Crystal  Symmetry  Case  Functional  Remark  Result  expt.
Zr₄Mg₃  P6₃/m  neutral Zr-site vacancy (V_Zr) (next to 3 Mg and 9 Zr), 28-atom supercell  SG4  -  near-Fermi-level density of states (DOS, window half-width ≈ 0.4 eV) 0.948 states/eV per atom  -
Cr₂Nb₄C₃P₃  C2/c  -  r2SCAN meta-GGA  -  μ_0M_s 0.33 T; spin polarization P at the Fermi energy 33 %  -
ZnSnAsP  R3m  -  HSE06 + SOC  -  intrinsic Seebeck coefficient along the a axis at 300 K -509 μV/K; intrinsic Seebeck coefficient along the a axis at 600 K -247 μV/K; intrinsic Seebeck coefficient along the a axis at 900 K -166 μV/K; intrinsic Scc(300 K) -830 μV/K; intrinsic Scc(600 K) -456 μV/K; intrinsic Scc(900 K) -373 μV/K  -
cesium strontium fluoride  Pm3̄m  electrons as charge carriers  r2SCAN + SOC  -  S at carrier concentration 1e+18 cm⁻³ and T = 900 K -539 μV/K; S at carrier concentration 1e+19 cm⁻³ and T = 900 K -343 μV/K; S at carrier concentration 1e+20 cm⁻³ and T = 900 K -160 μV/K  -
Rb₂TeO₂F₄  I4/m  -1.5% strain applied along the [100] axis  HSE06 hybrid DFT  -  theoretical Eg (direct) 5.384 eV; median ħω of optical transitions 14.95 eV; E(ε) − E(0) 0.349 meV/atom; longitudinal stress in uniaxial tension (+) or compression (−) -0.207 GPa  -
PaHoSe₄  C2/m  -  HSE06 hybrid DFT  4f levels left out  theoretical E_gap 1.89 eV  -
Ca₂MnAl₂Si₃O₁₃H  P2₁/m  -  r2SCAN+U  -  shear modulus of elasticity 60.4 GPa; E-modulus 157 GPa; Poisson ratio (ν) 0.30; density 3.48 g/cm3; bulk modulus under hydrostatic loading 127 GPa; universal anisotropy factor AU 0.68  density = 3.4 g/cm³ (piemontite)
Al₂NiRu₄Ti  R3̄m  neutral Ru-site vacancy (V_Ru) (14-fold site), 32-atom supercell  r2SCAN meta-GGA  -  near-Fermi-level density of states (DOS, window half-width ≈ 0.4 eV) 0.649 states/eV per atom  -
W6Mo  R-3  -  r2SCAN meta-GGA  -  W-site Vzz 1.41 ×10²¹ V/m²; W-site field-gradient asymmetry parameter 0.07; Mo-site Vzz 1.04 ×10²¹ V/m²; Mo-site field-gradient asymmetry parameter 0.00; magnitude of the Mo quadrupole coupling constant 0.552 MHz; frequency of the uppermost Mo NQR line 0.166 MHz  -
In₄ScY₃  P4/mmm  -  r2SCAN meta-GGA  -  L* (CIELAB colour) 81; colour parameter a* 0.00; yellowness (b*) -1; CIELAB chroma C* 1  -
GaRhTa  P6̄2m  -  r2SCAN meta-GGA  -  Drude plasma energy ħΩ_p 3.11 eV; √⟨v_F²⟩ 3.23 ×10⁵ m/s; ρ·λ 19.3 ×10⁻¹⁶ Ω m²; smallest principal plasma frequency 2.23 eV; maximum plasma frequency 4.36 eV; ρ × λ (best axis) 10.9 ×10⁻¹⁶ Ω m²  -
cesium aluminum tungstate  P3̄m1  -  r2SCAN meta-GGA  -  V/N 18.3 A^3/atom  -